Computed values

Formula & Space group & System & Functional & Debye temperature from elastic constants [K] \\
\hline
In2Al4N5P & P3m1 & - & HSE06 & 538.9 \\
ordered Cs$_{0.5}$Rb$_{0.5}$KSe & #99 & - & PBEsol & 139.2 \\
Hf$_{2}$N$_{3}$V$_{2}$ & #44 & - & PBEsol & 518.8 \\
Ti$_{3}$W$_{5}$ & #6 & - & PBEsol & 298.5 \\
AgAu & Pmma & 1 + 1 superlattice & r2SCAN & 185.7 \\
Mo$_{2}$NbW$_{5}$ & #65 & - & PBEsol & 400.1 \\
Ag$_{2}$Se$_{2}$Sr & #164 & - & PBEsol & 189.9 \\
MgY2Cu & P4mm & - & PBEsol & 255.8 \\
Pd$_{2}$Pt$_{8}$Rh & #12 & - & PBEsol & 275.0 \\
LaPbS2Cl & P21/m & - & SevenNet-0+D3(BJ) (machine-learned potential) & 145.4 \\
ordered TlAlPSb$_{0.5}$As$_{0.5}$ & #25 & superlattice, 1/1 stacking & PET-OMat-S+D3(BJ) (machine-learned potential) & 243.9 \\
AlGaPtRu & #216 & - & PBEsol & 340.6 \\